Calculated properties

HSE06 gives URu2Si2 (100) in I4/mmm (8.2 Å thick film) (remark: not the ground state; doubtful: it includes the strain energy of another functional's geometry) an E_surf of 2.48 J m⁻².
r²SCAN predicts that Tl2Si4O9 (10-10) in P6_3/m has an E_surf of 1.03 J m⁻².
r2SCAN+rVV10 predicts that KTl3Cl4 (110) in Im-3m has an E_surf of 0.30 J m⁻².
r2SCAN+rVV10 gives K5InSe4 (111) in Pbca (remark: perhaps lowered by a distortion) an E_surf of 0.21 J m⁻².
r²SCAN predicts that the (01-12) surface plane of KAsF6 (potassium hexafluoroarsenate) in R-3 has an E_surf of 0.18 J m⁻².